- Au6 Pd1 (R3̄m): DFT-PBEsol unit cell volume (hexagonal axes) 350.5 Å³, number of atoms in the cell 21
- Al8 Fe4 Gd1 (I4/mmm): DFT-PBEsol cell volume V 370.4 Å³, number of formula units Z 2, volume per atom 14.25 Å³
- Co8 Fe1 Zr3 (R3m): DFT-r2SCAN volume of the conventional unit cell (hexagonal axes) 481.7 Å³, number of atoms in the cell 36
- Co2 Gd1 Ge1 Sn1 (I4mm): PET-OMat-S (machine-learned potential) volume of the unit cell (Z = 2) 180.2 Å³, volume per atom 18.02 Å³
- Co3 Ga4 Pt1 (R3): DFT-PBEsol unit-cell volume (hexagonal axes, 24 atoms) 305.2 Å³, volume per atom 12.72 Å³
- Au1 Sn1 (Fddd): DFT-r2SCAN volume of the conventional unit cell (32 atoms) 720.6 Å³
- Mo5 W2 (R3̄m): DFT-r2SCAN conventional cell volume (hexagonal axes, 21 atoms) 330.1 Å³, volume per atom 15.72 Å³
- Cu5 Rh1 (Cmmm): OFR2 volume of the unit cell (Z = 2) 141.3 Å³
- Hg1 Mg1 S2 (R3m): DFT (LDA) cell volume (hexagonal axes) 279.9 Å³, number of formula units Z 3
- Co3 Mn1 Y2 (Pmna): DFT-r2SCAN cell volume V 194.8 Å³, number of formula units Z 2
- MnFe8Ni3 (Pmmm): SevenNet-l3i5 (machine-learned potential) volume of the conventional unit cell 137.6 Å³, number of formula units Z 1
- Na3As-type Na₃Sb: DFT-PBEsol unit cell volume 230.0 Å³, number of atoms in the cell 8
- CsBe4As3 (P4/mmm): AM05 volume of the conventional unit cell 148.0 Å³, number of formula units Z 1
- Al1 Br3 Sc3 (Pm3̄m): DFT-PBEsol unit cell volume 162.5 Å³, number of atoms in the cell 7
- Bi4Al7CrO18 (P2): DFT-r2SCAN volume of the unit cell (Z = 1) 362.7 Å³, volume per atom 12.09 Å³
- As1 Ga2 Sb1 (P3m1): DFT (LDA) unit cell volume 99.80 Å³, number of formula units Z 1, volume per atom 24.95 Å³
- SrLi (Pm-3m): PBEsol+D3(BJ) cell volume (Z = 1) 68.12 Å³, volume per atom 34.06 Å³
- F3 Y1 (Cmcm): DFT-HSE06 unit cell volume (Z = 4) 192.8 Å³
- Cu1 In1 O4 Zn2 (P3̄m1): DFT-r2SCAN cell volume (8 atoms) 101.4 Å³, volume per atom 12.67 Å³
- C1 Ge2 Se6 (C222): PBEsol+D3 unit cell volume (18 atoms) 541.9 Å³
- Nb1 O4 Y1 (P4̄m2): MACE-MPA-0 (machine-learned potential) unit cell volume (Z = 1) 70.75 Å³
- Mo1 S2 Se2 W1 (P6̄m2): PBE+D3(BJ) unit cell volume 111.0 Å³, number of atoms in the cell 6
- K2 Mo1 O4 (C2/m): DFT-r2SCAN conventional cell volume (28 atoms) 506.2 Å³
- Ni3 V1 (P6₃/mmc): DFT-PBEsol unit cell volume 86.19 Å³, number of atoms in the cell 8